With DFT-r2SCAN, we obtain for the Na-Au-Ga compound Na<sub>6</sub>Au<sub>2</sub>Ga (No. 166) a unit cell volume (hexagonal axes) of 677.7 Å³ and a number of atoms in the cell of 27.
Calculations on L12 LaPd3 (Pm-3m) with DFT (LDA) yield a unit cell volume of 69.76 Å³ and a number of atoms in the cell of 4.
With DFT-r2SCAN, we obtain for Mn<sub>2</sub>RbNTe (No. 107) a unit cell volume (Z = 2) of 224.9 Å³ and a volume per atom of 22.49 Å³.
With DFT-r2SCAN, we obtain for Ba6Gd2Te3O18 (P-3) a unit cell volume of 454.7 Å³ and a number of formula units Z of 1.
With DFT-r2SCAN, we obtain for Mg4GeSi (P4/mmm) a unit cell volume of 128.2 Å³, a number of formula units Z of 1 and a volume per atom of 21.36 Å³.
Calculations on the Ti-Al compound TiAl<sub>12</sub> (No. 148) with DFT-r2SCAN yield a unit cell volume (hexagonal axes) of 622.4 Å³ and a number of formula units Z of 3.
Calculations on the Ba-Bi compound BaBi<sub>2</sub> (No. 11) with r²SCAN+rVV10 yield a unit cell volume of 224.3 Å³ and a number of formula units Z of 2.
Calculations on the zirconium tin selenide Zr<sub>5</sub>Sn<sub>3</sub>Se (No. 193) with DFT-PBEsol yield a unit cell volume of 378.1 Å³ and a number of atoms in the cell of 18.
With DFT-r2SCAN, we obtain for the La-Au-Al compound LaAuAl (No. 62) a unit cell volume of 277.8 Å³ and a number of atoms in the cell of 12.
Calculations on α-Mg<sub>2</sub>C<sub>3</sub> with DFT-r2SCAN yield a unit cell volume (10 atoms) of 125.3 Å³ and a volume per atom of 12.53 Å³.
Calculations on BiSF (P4/nmm) with AM05 yield a unit cell volume (Z = 2) of 107.3 Å³ and a volume per atom of 17.89 Å³.
Calculations on the iridium lithium copper germanide Ir<sub>8</sub>Li<sub>3</sub>CuGe<sub>4</sub> (No. 139) with PET-OMAD-S (machine-learned potential) yield a unit cell volume of 414.1 Å³ and a number of formula units Z of 2.